Task: estimate the r²SCAN result for Cu2Al in Cmcm, #63.
Answer: elastic tensor component C44 29.9 GPa, elastic tensor component C55 91.9 GPa and elastic tensor component C66 86.4 GPa

Task: estimate the r²SCAN result for MgSn2As2 in R-3m, #166.
Answer: D_calc 5.67 g cm⁻³, energy relative to the most stable decomposition products 71 meV per atom, E_coh 3.05 eV atom⁻¹ and total DOS at the Fermi energy 0.23 per eV per atom